Computed values

Within r2SCAN+rVV10, a bilayer with Mg(OH)2 on top of WSTe is found to have a binding energy of 15.2 meV/Å², a spacing of 2.72 Å and an interface dipole of -0.140 eV. Ba3Ga2SnGe in Imm2 was studied in DFT-r2SCAN, where its colour CIELAB (L*) equals 72, its colour CIELAB (a*) equals -2, its colour CIELAB (b*) equals -1 and its colour CIELAB (C*) equals 2. Within DFT-r2SCAN, GaNiLa2Si2 in Imm2 is found to have a shear modulus of 50 GPa and a Young's modulus of 127 GPa. Ni8Zr3Mg (10-11) in R3m (NM calculation) was studied in DFT-r2SCAN, where its surface energy equals 2.1 J/m2. Zn2CaO3 in Immm (at the lattice parameters of SrZn2O3) was studied in HSEsol, where its bulk modulus equals 111 GPa. Within DFT-r2SCAN, GaMg5Y6 in Cmmm is found to have a states at the Fermi level of 1.01 per eV per atom. Within DFT-r2SCAN, Sc3YS6 in P2_1/m is found to have a vibrational free energy (50 K) of 41 meV/atom, a vibrational free energy (100 K) of 39 meV/atom, a vibrational free energy (200 K) of 26 meV/atom, a vibrational free energy (298 K) of 3 meV/atom, a vibrational free energy (600 K) of -109 meV/atom and a vibrational free energy (1000 K) of -316 meV/atom. Zr2Si deposited on Si(111), with Zn segregated at the interface was studied in DFT-r2SCAN, where its interface energy equals 0.78 J/m². Si7Ge9 in P3m1 (+2.4% uniaxial strain along [0001], other dimensions held) was studied in Tersoff (force field) (remark: without LO-TO splitting), where its top optical phonon equals 489 cm-1. beta′-AgMg was studied in DFT-PBEsol, where its energy of formation equals -0.3 eV/atom. In the lab, it shows a formation enthalpy of -37.6 kJ/mol (B2). Within r2SCAN+U, CuY2Ge4O12 in P-1 is found to have a shear modulus of 44 GPa and a Young's modulus of 115 GPa. Nb12CuAl3 in Pmmm was studied in DFT-r2SCAN, where its field gradient Vzz (Cu) equals -1.15 ×10²¹ V/m², its field gradient's asymmetry (Cu) equals 0.63, its quadrupole coupling size (Cu) equals 6.14 MHz and its highest NQR line (Cu) equals 3.27 MHz. Within r2SCAN+U, AuFeO4 in I4_1md is found to have a net moment of 0.0 μB/atom. Nb6MnK2Cl18 in R-3 was studied in r2SCAN+U, where its effective density of valence states at 300 K equals 3.3e+20 per cm³, its distance to the next valence band of its spin equals 0.84 eV and its distance to the valence top of the other spin equals 0.00 eV. SnZnHfMg in Pmmm was studied in DFT-r2SCAN, where its mean interband ε2 from 800 to 2500 nm equals 19. Within r2SCAN with HSE06 band edges, a N-site vacancy in ordered Sc0.25Al0.75N in Cm (2a position with (x, y, z) = (0.3, 0, 0.29)) (remark: further charges may be stable) is found to have a transition level above valence band (0/-1) of 4.38 eV, a transition level below conduction band (0/-1) of 0.64 eV, a transition level above valence band (-1/-2) of 4.97 eV and a transition level below conduction band (-1/-2) of 0.06 eV.